First-principles data

| compound | space group | theory | result |
|---|---|---|---|
| cubic EuF2 | - | r²SCAN | volume of the conventional unit cell (12 atoms) 195.8 Å³; volume per atom 16.32 Å³ |
| F6 K2 Na1 Rh1 | Fm-3m | optB88-vdW | volume of the conventional unit cell (40 atoms) 584.3 Å³; volume per atom 14.61 Å³ |
| Al3 Ni3 Ru2 | Pmm2 | revTPSS | volume of the conventional unit cell (Z = 1) 98.05 Å³ |
| In2 La1 O6 Y1 | Pmn21 | vdW-DF3-opt2 | volume of the conventional unit cell (20 atoms) 271.6 Å³; volume per atom 13.58 Å³ |
| Mg1 Se3 Sr2 | Immm | HSE06 | volume of the conventional unit cell (Z = 2) 328.4 Å³; volume per atom 27.36 Å³ |
| B4 Ir2 Mo1 | Immm | PBE | volume of the conventional unit cell (Z = 2) 135.5 Å³ |
| Cs2 F5 Fe1 | P4/mmm | HSE06 | volume of the conventional unit cell (8 atoms) 179.2 Å³ |
| C1 Ge5 Si1 Sn1 | Cm | PBEsol | volume of the conventional unit cell (Z = 2) 326.3 Å³ |